First-principles data

r²SCAN run on AlZn3 (P4/mmm) finished: Vzz at the Al nucleus = 0.73 ×10²¹ V/m², EFG asymmetry parameter η at the Al site = 0.00, magnitude of e²qQ/h at the Al site = 2.60 MHz, frequency of the uppermost Al NQR line = 0.781 MHz
r2SCAN+rVV10 run on Br6InNa2Y (R3) finished: Vzz at the Y nucleus = -0.197 ×10²¹ V/m², EFG asymmetry parameter η at the Y site = 0.00, Vzz at the In nucleus = 2.15 ×10²¹ V/m², EFG asymmetry parameter η at the In site = 0.00, magnitude of e²qQ/h at the In site = 40.1 MHz, frequency of the uppermost In NQR line = 6.69 MHz